* 2H-NbLiS2, holes: HSE06+SOC highest power factor over relaxation time (with a coefficient of at least 100 microvolt per K, 300 K) 2.9 ×10¹⁰ W/(m K² s), highest power factor over relaxation time (with a coefficient of at least 100 microvolt per K, 600 K) 9.2 ×10¹⁰ W/(m K² s)
* orthorhombic MgSO4 in #63: r2SCAN meta-GGA strongest Raman line 1001 cm-1, strongest Raman line percent of area 45, strongest Raman line efficiency 60 ×10⁻⁹ per cm per sr, total Raman efficiency 130 ×10⁻⁹ per cm per sr, mean electronic permittivity 2.51
* rhombohedral La2SeF2Cl2 in #166, two-dimensional crystal, 1 ML: PET-MAD-S 1.6+D3(BJ) (machine-learned potential) cleavage energy 0.30 J/m²
* Co8Zn in I4/mmm: r2SCAN meta-GGA log moment slope with log volume 0.37, hydrostatic bulk modulus 199 GPa